{"compound": "ZrTa5Pt2", "space_group": "P-4m2", "method": "GGA-PBEsol", "unit cell volume (8 atoms) [Å³]": 138.4, "volume per atom [Å³]": 17.29}
{"compound": "double perovskite tricalcium tungstate", "method": "HSEsol", "conventional cell volume [Å³]": 250.6, "number of atoms in the cell": 20, "volume per atom [Å³]": 12.53}